{"compound": "Cs2Rb2Li2BiSb", "space_group": "Pm", "method": "r2SCAN", "calculated bandgap [eV]": 1.14}
{"compound": "SrCaAgSi3", "space_group": "Fmmm", "method": "r2SCAN", "perceptual lightness L*": 69, "color coordinate a*": -1, "colour coordinate b*": -7, "chroma C*": 7}
{"compound": "CuGa2/Ge(111) interface", "method": "r²SCAN with HSE06 band edges", "remark": "this method failed its lab check", "electron injection barrier [eV]": 0.71, "hole injection barrier [eV]": -0.06}
{"compound": "Na6Mo10O33", "space_group": "P-1", "method": "HSE06", "calculated lowest direct bandgap [eV]": 4.51, "calculated electronic band gap Eg with SOC included [eV]": 4.37}
{"compound": "SrScAg2Ga2", "space_group": "P-3m1", "system": "uniaxial strain ∥ [0001]: +2.25%", "method": "r2SCAN", "mean transverse strain ε_trans [%]": -0.241}
{"compound": "SnSi2Ge2", "space_group": "Cm", "system": "at p = 1.5 GPa", "method": "HSE06", "wavenumber of the lowest-lying optical phonon at the Brillouin zone centre (negative if imaginary) [1/cm]": 61.97}
{"compound": "Li6Ge2O7", "space_group": "P21/c", "method": "r2SCAN", "electron effective mass mn* (density of states) [m_e]": 0.56, "effective DOS Nc (T = 300 K) [cm⁻³]": 1.1e+19, "energy of the next conduction band above the lowest one [eV]": 0.51, "hole effective mass [m_e]": 7.6, "density of states effective mass of holes [m_e]": 7.0, "effective DOS Nv (T = 300 K) [cm⁻³]": 4.6e+20}
{"compound": "C20H14F4O4", "space_group": "P-1", "method": "r²SCAN+rVV10", "effective hole mass along a direction 14° from the a axis [m_e]": 2.6, "hole mass mh at 17° off the b-axis [m_e]": 5.0}
{"compound": "AgRuF7", "space_group": "P21/c", "method": "HSE06", "calculated monolayer band gap [eV]": 2.67}
{"compound": "Sr2(NO3)(OH)3", "space_group": "P-62m", "system": "Sr self-interstitial", "method": "r²SCAN with HSE06 band edges", "remark": "further charges may be stable", "charge-state transition level (1+/2+) referenced to the VBM [eV]": 2.20, "charge-state transition level (1+/2+) under the CBM [eV]": 2.54}
{"compound": "Ba2CuWO6", "space_group": "I4/mmm", "system": "for T = 300 K", "method": "r2SCAN", "κL along a in a single 100 nm grain [W/(m·K)]": 4.6, "lattice thermal conductivity κL of an individual 100 nm crystallite along the b axis [W/(m·K)]": 4.6, "c-axis lattice thermal conductivity of a single 100 nm grain [W/(m·K)]": 2.6}
{"compound": "C2H8AgAsF6N2", "space_group": "Pnma", "method": "r²SCAN+rVV10 shifted to the HSE06 gap", "photon energy at which the direct absorption coefficient reaches 1 μm⁻¹ [eV]": 4.39, "calculated blueshift of the absorption onset from the bandgap [eV]": 0.23, "photon energy at which the direct absorption coefficient reaches 10 μm⁻¹ [eV]": 4.68, "589 nm absorption coefficient due to k-conserving transitions [per μm]": 0.00, "ideal PCE at 0.5 μm absorber thickness (direct transitions only) [%]": 0.0}
{"compound": "Ca4BiAsI2", "space_group": "P2/m", "method": "HSE06", "calculated lowest direct bandgap [eV]": 1.52, "calculated electronic band gap Eg with SOC included [eV]": 1.16, "calculated direct gap Eg,dir with spin-orbit coupling included [eV]": 1.19}
{"compound": "Na2Sr3PuO6", "space_group": "C2/m", "method": "r²SCAN shifted to the HSE06 gap", "n (λ = 589 nm, E at 3° to b)": 1.82, "refractive index at 589 nm in a direction 4° from the a axis": 1.83, "RI at 589 nm (close to the ab-plane normal)": 1.88}
{"compound": "Li2ZnSnS4", "space_group": "Pc", "method": "r2SCAN", "maximum longitudinal piezoelectric stress coefficient [C/m²]": 0.28, "maximum longitudinal piezoelectric strain coefficient [pC/N]": 5.3, "largest piezoelectric shear constant d [pC/N]": 9.0, "absolute value of the hydrostatic piezoelectric charge coefficient [pC/N]": 0.7, "maximum g33 over all directions [mV m/N]": 75.6, "square of the maximum thickness-mode electromechanical coupling factor [%]": 1.5}
{"compound": "CoPt2Ni5", "space_group": "Cmmm", "method": "PBEsol", "volume [Å3/atom]": 11.7}
{"compound": "Zn3In2Se6", "space_group": "R3", "system": "Al-on-Zn substitution, optimal growth conditions for forming the defect", "method": "r²SCAN+rVV10 with HSE06 band edges", "midgap formation energy [eV]": -0.16}
{"compound": "TaCo2P2", "space_group": "P-3m1", "method": "r2SCAN", "phonon contribution to the basal-plane electrical resistivity at 300 K [uOhm cm]": 23.43, "300 K lattice-scattering resistivity along c [uOhm cm]": 16.70, "λep": 0.331, "electron mean free path λ (300 K) [nm]": 6.668}
{"compound": "VMo2Si6", "space_group": "C222", "method": "r2SCAN", "avg. Bader charge (V) [e]": 0.90, "avg. Bader charge (Mo) [e]": 0.19, "avg. Bader charge (Si) [e]": -0.21}
{"compound": "Sc2Mo3O12", "space_group": "Pbcn", "system": "Cl on O's site, site 8d at 0.17 0.36 0.2, in the growth that favours it most", "method": "r²SCAN with HSE06 band edges", "remark": "further charges may be stable", "midgap formation energy [eV]": 0.26}
{"compound": "Au2AgIn", "space_group": "I4/mmm", "method": "r2SCAN", "density of states at the Fermi energy including spin-orbit interaction [per eV per atom]": 0.27}
{"compound": "RaEuHfZrO6", "space_group": "F-43m", "method": "r2SCAN", "magnitude of the spin contribution to the europium magnetic moment in the presence of SOC [μB]": 6.86, "total ms (with SOC) [μB per formula unit]": 6.98}
{"compound": "TiMn4Al", "space_group": "F-43m", "method": "r2SCAN", "net magnetization [μ_B/atom]": 0.00}
{"compound": "K2Mn3Cl8", "space_group": "C2/m", "method": "r²SCAN+U+rVV10", "√⟨u²⟩ per Cartesian component for K at 298 K [Å]": 0.164, "√⟨u²⟩ per Cartesian component for Mn at 298 K [Å]": 0.141, "√⟨u²⟩ per Cartesian component for Cl at 298 K [Å]": 0.152}
{"compound": "MgIn2VF6", "space_group": "Fm-3m", "method": "r²SCAN+U", "mean vibrational wavenumber of the Mg sublattice [1/cm]": 322, "mean vibrational wavenumber of the In sublattice [1/cm]": 59, "mean vibrational wavenumber of the V sublattice [1/cm]": 245, "mean vibrational wavenumber of the F sublattice [1/cm]": 230}
{"compound": "LaAg(SeO4)2", "space_group": "P-1", "method": "r2SCAN", "Ag 4d orbital occupancy per atom": 9.9, "DOS-weighted average of E − E_VBM over occupied Ag 4d states [eV]": -0.73, "La 5d orbital occupancy per atom": 1.0, "DOS-weighted average of E − E_VBM over occupied La 5d states [eV]": -4.23, "La 4f orbital occupancy per atom": 0.2, "DOS-weighted average of E − E_VBM over occupied La 4f states [eV]": -3.06}
{"compound": "CuMgScSe3", "space_group": "P21/m", "method": "r²SCAN shifted to the HSE06 gap", "refractive index at 27° from [001] at a wavelength of 589 nm": 3.06, "index of refraction for b-polarized light (589 nm)": 3.24, "refractive index at 589 nm in a direction 39° from the a axis": 3.29}
{"compound": "Mg2RhIrO6", "space_group": "R3", "method": "r2SCAN", "EFG Vzz (Rh) [×10²¹ V/m²]": 4.19, "rhodium electric field gradient (EFG) asymmetry parameter": 0.00}
{"compound": "Ba3NdIrO6", "space_group": "R-3c", "method": "r2SCAN", "energy separation between the two highest valence bands [eV]": 0.00}
{"compound": "platinum(IV) sulfide", "space_group": "P63mc", "method": "r²SCAN+rVV10 and r²SCAN", "remark": "signs depend on the cell's orientation", "piezoelectric stress coefficient e15 [C/m²]": 0.16, "piezoelectric stress coefficient e31 [C/m²]": 0.06, "piezoelectric stress coefficient e33 [C/m²]": 0.18}
{"compound": "MnVF5·2H2O", "space_group": "Imma", "method": "r²SCAN+U", "constant-volume specific heat capacity at 298 K [J g⁻¹ K⁻¹]": 0.932}
{"compound": "Zr3Ag", "space_group": "Pm-3n", "method": "r2SCAN", "unscreened free-electron (Drude) plasma energy [eV]": 3.97, "lowest plasmon frequency [eV]": 15.45, "−ε1/ε2 at 633 nm": 0.59, "absorptance averaged over the solar spectrum in the opaque limit [%]": 33, "visible light transmission (VLT) through a 10 nm film [%]": 21, "average interband contribution to Im(ε) in the 800–2500 nm range": 48}